DFT (r2SCAN) predicts that Ba2CuInO3S (P4/nmm) has a cell volume (16 atoms) of 284.9 Å³. hybrid DFT (HSE06) gives MgLa2 (P4/mmm, no. 123) a volume of the unit cell (Z = 2) of 205.1 Å³. GFN1-xTB (tight binding) predicts that AgAuCu4I4Br4 (Imm2, no. 44) has a unit cell volume of 878.2 Å³ and a number of formula units Z of 2. rVV10 predicts that NiOF3 (C2/m, no. 12) has a unit cell volume (20 atoms) of 244.0 Å³. DFT (r2SCAN) predicts that cubic TaC has a volume of the conventional unit cell (Z = 4) of 88.80 Å³. r2SCAN+D4 predicts that GaAlAsSb (P3m1) has a conventional cell volume (4 atoms) of 102.2 Å³. MACE-MPA-0+D3(BJ) (machine-learned potential) gives ScBrI2 (C2/m, no. 12) a volume of the unit cell (Z = 4) of 561.6 Å³ and a volume per atom of 35.10 Å³. r2SCAN+rVV10 gives CoCu3Al2 (Cmmm, no. 65) a volume of the conventional unit cell of 143.1 Å³ and a number of formula units Z of 2. hybrid DFT (HSE06) predicts that Rb2TlLu2F9 (P-3m1, no. 164) has a unit-cell volume (Z = 1) of 281.1 Å³. r2SCAN+SOC gives BaPtCuGe2 (I-4m2, no. 119) a volume of the unit cell (10 atoms) of 215.7 Å³. vdW-DF-cx predicts that CdZnP4 (F222) has a unit cell volume of 489.8 Å³ and a number of atoms in the cell of 24. rVV10 predicts that NaLiReI6 (P312) (remark: not the ground state) has a volume of the unit cell (Z = 1) of 313.8 Å³. DFT-PBEsol gives Pb2MgWO6 (Fm-3m) a cell volume (40 atoms) of 500.9 Å³ and a volume per atom of 12.52 Å³. DFT-PBEsol predicts that La6P2SeS3 (C2) has a cell volume V of 616.4 Å³ and a number of atoms in the cell of 24. DFT-PBEsol gives NbV2Fe3Ir3Ni3 (P-1, no. 2) (remark: doubtful) a volume of the unit cell (12 atoms) of 147.7 Å³ and a volume per atom of 12.31 Å³. DFT-PBEsol gives Rb4K4SeS3 (Pm) a unit cell volume of 388.8 Å³ and a number of formula units Z of 1. r2SCAN+U gives Mo9O26 (P2/c, no. 13) a conventional cell volume of 1002 Å³ and a number of atoms in the cell of 70. PET-OMAD-S (machine-learned potential) predicts that Cu3Bi3Sn2 (P4mm, no. 99) has a cell volume (Z = 1) of 174.0 Å³. DFT (r2SCAN) predicts that SrTi2As2O (P4/mmm, no. 123) has a unit cell volume (6 atoms) of 114.8 Å³. PET-OMat-S (machine-learned potential) predicts that SnSi2O6 (C222) has a unit cell volume (Z = 2) of 297.1 Å³. PET-OMat-S (machine-learned potential) predicts that Li2Ba2ZrSeS4 (C2/m, no. 12) has a conventional cell volume of 497.9 Å³ and a number of atoms in the cell of 20. vdW-DF-cx predicts that AgTeF6 (Fm-3m, no. 225) has a unit cell volume of 649.4 Å³ and a number of atoms in the cell of 32. PET-OMat-S (machine-learned potential) predicts that LaZn (Pm-3m, no. 221) has a unit cell volume (2 atoms) of 53.13 Å³. DFT (r2SCAN) gives ZrTiGe2N5 (P21/m, no. 11) a cell volume V (Z = 6) of 637.2 Å³ and a volume per atom of 11.80 Å³.